- SrPuF₅ (strontium plutonium fluoride) in No. 15: DFT (r2SCAN) m_e* (DOS) 18 m₀, 300 K effective density of conduction-band states N_C 2e+21 cm^-3, energy offset of the next same-spin conduction band 0.14 eV, hole effective mass m_p* 37 m₀, density of states effective mass of holes 21 m₀, effective valence band density of states (300 K) 2.4e+21 cm^-3